When B1 barium selenide is calculated with DFT (PBE), the m_e* is 0.42 m_e.